Calculations on AgPd2Pt (No. 65) with r2SCAN yield a room-temperature resistivity of 9 uOhm cm.